InGa2P2As (No. 119) / PBEsol / cell volume V 271.9 Å³ / number of formula units Z 2 / volume per atom 22.66 Å³